We ran r²SCAN+rVV10 on a-B55C28N17 (2.530 g/cm3) (remark: a learned potential made the glass) and found that its phonon entropy at room temperature is 0.758 k_B per atom and its energy of zero-point motion is 140 meV atom⁻¹.